When N2 (solid) at ambient pressure is measured, the refractive index is 1.22 (at 488 nm, 60 K). According to HSE06+BSE, N in Immm (at 1.5 GPa) has a ground-state direct-exciton binding energy of 5.623 eV, an E_X (lowest bright state) of 7.528 eV, a photon energy at which the absorption coefficient reaches 10 μm⁻¹ of 7.431 eV, an optical reflectance for 589 nm light of 3.640 % and a refractive index at a wavelength of 589 nm of 1.472.
At the HSE06+BSE level, Ag3 F7 Zr1 in R3m shows a ground-state direct-exciton binding energy of 1.361 eV and an E_X (lowest bright state) of 2.468 eV.
According to HSE06+BSE, Li5HF4 in R-3m (+1% biaxial strain in the (0001) plane) has a ground-state direct-exciton binding energy of 1.814 eV, an E_X (lowest bright state) of 5.191 eV and a real part of the complex refractive index at 589 nm with excitonic effects of 1.596.
At the HSE06+BSE level, Al1 Cd1 F5 in Immm (in the unit cell of CuAlF5) shows a ground-state direct-exciton binding energy of 1.898 eV, an optical reflectance for 589 nm light of 3.420 % and a refractive index at a wavelength of 589 nm of 1.454.